First-principles data

At the r2SCAN and r2SCAN+rVV10 level, CuAlP₂S₆ (space group No. 146) (remark: signs depend on the cell's orientation) shows an ionic contribution to the Pockels coefficient r33 of 1.21 pm/V, an ionic contribution to the Pockels coefficient r22 of -0.12 pm/V, an ionic contribution to the Pockels coefficient r11 of 0.01 pm/V, an ionic contribution to the Pockels coefficient r51 of -0.10 pm/V, an ionic contribution to the Pockels coefficient r13 of -0.10 pm/V and an ionic contribution to the Pockels coefficient r41 of -0.02 pm/V.
At the r2SCAN and r2SCAN+rVV10 level, defect chalcopyrite zinc gallium telluride (space group No. 82) (remark: signs depend on the cell's orientation) shows an ionic contribution to the Pockels coefficient r41 of -0.12 pm/V, an ionic contribution to the Pockels coefficient r63 of -0.02 pm/V, an ionic contribution to the Pockels coefficient r51 of 0.25 pm/V and an ionic contribution to the Pockels coefficient r13 of 0.10 pm/V.
According to r2SCAN and r2SCAN+rVV10, MoTe₂ (molybdenum(IV) telluride) (space group No. 187) (remark: signs depend on the cell's orientation) has an ionic contribution to the Pockels coefficient r22 of 0.08 pm/V.
At the r2SCAN meta-GGA level, SrMg₃SnN₄ (strontium magnesium tin nitride) (space group No. 8) (remark: signs depend on the cell's orientation) shows an ionic contribution to the Pockels coefficient r31 of 4.23 pm/V, an ionic contribution to the Pockels coefficient r53 of 1.63 pm/V, an ionic contribution to the Pockels coefficient r11 of 2.37 pm/V, an ionic contribution to the Pockels coefficient r62 of -2.23 pm/V, an ionic contribution to the Pockels coefficient r33 of -1.66 pm/V and an ionic contribution to the Pockels coefficient r21 of 1.56 pm/V.